- Bi2P2Se3 (R-3m): PET-MAD-S 1.6 (machine-learned potential) (remark: doubtful: it relaxed to a cell whose proportions differ from the given one's by over 8%) volume of the conventional unit cell (hexagonal axes, 21 atoms) 536.1 Å³, volume per atom 25.53 Å³
- Pt8B3C (No. 123): MACE-MPA-0 (machine-learned potential) volume of the conventional unit cell 156.8 Å³, number of formula units Z 1
- AgAuPt2 (No. 12): EAM (force field) volume of the conventional unit cell (Z = 2) 124.6 Å³, volume per atom 15.58 Å³
- InRbP (No. 12): MACE-MPA-0 (machine-learned potential) volume of the conventional unit cell 363.3 Å³, number of atoms in the cell 12, volume per atom 30.27 Å³
- CoPdO2 delafossite: PET-OMat-S (machine-learned potential) volume of the conventional unit cell (hexagonal axes, 12 atoms) 126.1 Å³
- GaCd2AgSe4 (No. 8): BLYP volume of the conventional unit cell (16 atoms) 480.2 Å³
- Mo3Ta (No. 166): GGA-PBEsol volume of the conventional unit cell (hexagonal axes) 190.2 Å³, number of atoms in the cell 12
- TlNi5P (No. 123): GGA-PBEsol volume of the conventional unit cell (7 atoms) 86.00 Å³
- CuNb2Ti (No. 99): r²SCAN volume of the conventional unit cell (Z = 1) 64.69 Å³, volume per atom 16.17 Å³
- Mo5W (No. 12): SG4 volume of the conventional unit cell 185.1 Å³, number of atoms in the cell 12, volume per atom 15.43 Å³
- CaCdSn2O6 (Imm2): r2SCAN+D3(BJ) volume of the conventional unit cell 245.7 Å³, number of formula units Z 2
- Sr3SSe2 (Immm): r²SCAN volume of the conventional unit cell (Z = 2) 357.1 Å³, volume per atom 29.76 Å³
- GaIn2Mg3As3Se3 (No. 25): HSE volume of the conventional unit cell (12 atoms) 318.8 Å³, volume per atom 26.57 Å³
- MgCd2ZnO4 (Pm): MACE-MPA-0 (machine-learned potential) volume of the conventional unit cell 115.0 Å³, number of atoms in the cell 8, volume per atom 14.38 Å³
- InPd3 (No. 221): OFR2 volume of the conventional unit cell (Z = 1) 62.88 Å³
- SnZnCu2S3Se (No. 1): PET-MAD-S 1.6 (machine-learned potential) volume of the conventional unit cell (Z = 1) 165.1 Å³
- Mo2SrO7 (No. 1): r²SCAN volume of the conventional unit cell (Z = 8) 1162 Å³
- GaAgP2Se4S2 (No. 5): LDA volume of the conventional unit cell (20 atoms) 426.5 Å³, volume per atom 21.32 Å³
- AcKONH (No. 160): r²SCAN volume of the conventional unit cell (hexagonal axes, Z = 3) 261.6 Å³
- HgMg2S2Br2 (No. 12): HSE volume of the conventional unit cell (14 atoms) 375.5 Å³
- Zn3Cs2N2S (No. 191): PBE+D3(BJ) volume of the conventional unit cell 233.2 Å³, number of formula units Z 1
- TaN (No. 194): PET-OMAD-S (machine-learned potential) volume of the conventional unit cell 42.54 Å³, number of formula units Z 2
- Bi2ZnTiO6 (Cm): HSE06+D3 volume of the conventional unit cell 266.8 Å³, number of formula units Z 2
- NbSCl (No. 160): GGA-PBEsol volume of the conventional unit cell (hexagonal axes, Z = 12) 725.0 Å³